Q: What does DFT-PBEsol give for hexagonal Ti6ZnSn (P-6m2, No. 187)?
A: The unit cell volume is 132.6 Å³, the number of formula units Z is 1 and the volume per atom is 16.57 Å³.

Task: estimate the DFT (r2SCAN) result for trigonal Ni9BC4N (P3m1, No. 156).
Answer: unit cell volume (15 atoms) 144.5 Å³